Crystal  Symmetry  Case  Theory  Result
Na2BeGeSe3S  P1, No. 1  -1.5% biaxial strain in the (001) plane  r²SCAN  strain-induced change in total energy 2.860 meV atom⁻¹; average in-plane stress (tensile positive) -1.215 GPa
ZrNi4Ag  F-43m, No. 216  +2.4% biaxial strain in the (001) plane, other dimensions held  PET-OMAD-S (machine-learned potential)  strain-induced change in total energy 17.21 meV atom⁻¹; average in-plane stress (tensile positive) 8.512 GPa
InAl2N3  P-3m1, No. 164  +0.8% uniaxial strain along [11-20]  r²SCAN  strain-induced change in total energy 0.705 meV atom⁻¹; uniaxial stress (+ tensile, − compressive) 3.089 GPa
TaNi5  P-62m, No. 189  -4.5% uniaxial strain along [0001]  EAM (force field)  strain-induced change in total energy 15.28 meV atom⁻¹; uniaxial stress (+ tensile, − compressive) -8.594 GPa
ZrIr2Si  Cmcm  -2.25% biaxial strain in the (010) plane, other dimensions held  PET-OMat-S (machine-learned potential)  strain-induced change in total energy 29.13 meV atom⁻¹; average in-plane stress (tensile positive) -13.98 GPa
GaAlSe2  P-6m2, No. 187  -3% biaxial strain in the (0001) plane  MACE-MPA-0+D3(BJ) (machine-learned potential)  strain-induced change in total energy 18.02 meV atom⁻¹; average in-plane stress (tensile positive) -4.262 GPa
D0a NbNi3  -  +1.6% biaxial strain in the (010) plane, other dimensions held  PET-OMat-S (machine-learned potential)  strain-induced change in total energy 9.170 meV atom⁻¹; average in-plane stress (tensile positive) 7.181 GPa
AgCuAl2O4  P-6m2  -3.6% biaxial strain in the (0001) plane, other dimensions held  r²SCAN  strain-induced change in total energy 37.66 meV atom⁻¹; average in-plane stress (tensile positive) -17.45 GPa
LaMnSiN  P4/nmm  -1.2% uniaxial strain along [001]  LDA  strain-induced change in total energy 1.707 meV atom⁻¹; uniaxial stress (+ tensile, − compressive) -3.070 GPa
Bi2GeO5  Cmc21, No. 36  +1.5% biaxial strain in the (100) plane, other dimensions held  PET-OMAD-S (machine-learned potential)  strain-induced change in total energy 2.825 meV atom⁻¹; average in-plane stress (tensile positive) 1.967 GPa
Co2NiCu2  C2/m, No. 12  +1% uniaxial strain along [010]  EAM (force field)  strain-induced change in total energy 0.613 meV atom⁻¹; uniaxial stress (+ tensile, − compressive) 1.686 GPa
MnIrPt6  I4/mmm  +1.2% biaxial strain in the (001) plane  PET-OMat-S (machine-learned potential)  strain-induced change in total energy 3.069 meV atom⁻¹; average in-plane stress (tensile positive) 2.614 GPa
CdHgOTe  P-4  +1.5% biaxial strain in the (001) plane  r²SCAN  strain-induced change in total energy 0.996 meV atom⁻¹; average in-plane stress (tensile positive) 0.445 GPa
MgCd2S3  P-3m1  +3% biaxial strain in the (0001) plane  LDA  strain-induced change in total energy 14.23 meV atom⁻¹; average in-plane stress (tensile positive) 4.008 GPa
BaTeSe2  P4mm, No. 99  -2% biaxial strain in the (001) plane  PET-OMAD-S (machine-learned potential)  strain-induced change in total energy 9.685 meV atom⁻¹; average in-plane stress (tensile positive) -2.742 GPa
Mg2Fe2Ge2N  C2/m, No. 12  +0.5% biaxial strain in the (010) plane  PET-MAD-S 1.6 (machine-learned potential)  strain-induced change in total energy 0.249 meV atom⁻¹; average in-plane stress (tensile positive) 0.594 GPa
rhombohedral bismuth telluride  R-3m, No. 166  +3% uniaxial strain along [11-20]  GFN1-xTB (tight binding)  strain-induced change in total energy 2.374 meV atom⁻¹; uniaxial stress (+ tensile, − compressive) 0.862 GPa
BaSrO4  Cmmm, No. 65  +1% biaxial strain in the (100) plane  LDA  strain-induced change in total energy 1.763 meV atom⁻¹; average in-plane stress (tensile positive) 1.907 GPa
Mg2GeO4  Fd-3m  +1% biaxial strain in the (001) plane  LDA  strain-induced change in total energy 1.836 meV atom⁻¹; average in-plane stress (tensile positive) 3.043 GPa
wurtzite-stannite copper cadmium germanium sulfide  -  +1% biaxial strain in the (010) plane  PET-MAD-S 1.6 (machine-learned potential)  strain-induced change in total energy 1.441 meV atom⁻¹; average in-plane stress (tensile positive) 1.152 GPa
SnGe2SeTe2  Cm, No. 8  +1.5% uniaxial strain along [010], other dimensions held  GGA-PBEsol  strain-induced change in total energy 1.658 meV atom⁻¹; uniaxial stress (+ tensile, − compressive) 1.414 GPa
HfGeSi2O8  P3  +0.8% biaxial strain in the (0001) plane  GGA-PBEsol  strain-induced change in total energy 0.064 meV atom⁻¹; average in-plane stress (tensile positive) 0.315 GPa
Sc6AlGaSi4  C2/m  +0.8% biaxial strain in the (001) plane  PET-OMAD-S (machine-learned potential)  strain-induced change in total energy 1.630 meV atom⁻¹; average in-plane stress (tensile positive) 1.771 GPa
Sc2AlGaN4  C2/m, No. 12  +2.4% biaxial strain in the (001) plane  r²SCAN  strain-induced change in total energy 12.52 meV atom⁻¹; average in-plane stress (tensile positive) 7.702 GPa